First-principles data

At the r2SCAN level, Nb6VRh in No. 139 shows a bulk elastic modulus of 183 GPa.

At the r2SCAN+rVV10 with HSE06 band edges level, an O monovacancy (VO) in C12H12Br2CdN2O2 in No. 2 (atomic chemical potentials pinned by the products of host decomposition) shows a defect formation energy E^f for a mid-gap Fermi level of 0.23 eV.